Task: estimate the r²SCAN+U shifted to the HSE06 gap result for Sr4FeNbO8 in Cmmm.
Answer: refractive index extrapolated to infinite wavelength 2.02, optical permittivity ε<sub>opt</sub> 4.09, RI at 589 nm 2.08, zero-frequency electronic birefringence Δn(0) 0.020, birefringence at 589 nm 0.025 and Abbe value 23

Q: What does r²SCAN shifted to the HSE06 gap give for LiIn<sub>5</sub>O<sub>8</sub> in F-43m, cubic?
A: The refractive index extrapolated to infinite wavelength is 1.95, the optical permittivity ε<sub>opt</sub> is 3.80, the RI at 589 nm is 2.01, the photon energy hν at the 1 per micron onset of direct absorption is 2.71 eV, the calculated excess of the optical onset over the energy gap is 0.24 eV and the photon energy hν at the 10 per micron onset of direct absorption is 3.93 eV.